DFT results

Calculations on Al4ScV2 (I4/mmm) with HSE06 hybrid DFT yield a unit cell volume of 220.6 Å³ and a number of formula units Z of 2. With r2SCAN meta-GGA, we obtain for B1 PbTe a unit cell volume (Z = 4) of 277.7 Å³. With r2SCAN meta-GGA, we obtain for Sc2Mo3O12 (Ia-3d) a cell volume of 2264 Å³ and a number of formula units Z of 8. Calculations on GdHg30LiS24Se8 (Cm) with r2SCAN+rVV10 yield a cell volume V (128 atoms) of 3375 Å³ and a volume per atom of 26.37 Å³. With r2SCAN+rVV10, we obtain for Cl6CsHg2Li (R-3) a volume of the unit cell (hexagonal axes) of 934.2 Å³ and a number of atoms in the cell of 30. Calculations on BeO6V2 (C2) with r2SCAN meta-GGA yield a unit cell volume of 211.0 Å³ and a number of formula units Z of 2. With MS0, we obtain for GaMgRhZr (F-43m) a conventional cell volume of 270.9 Å³ and a number of atoms in the cell of 16. Calculations on ordered CdS0.5Se0.5 (R-3m) with DFT (PBEsol) yield a unit cell volume (hexagonal axes, 12 atoms) of 252.5 Å³ and a volume per atom of 21.04 Å³.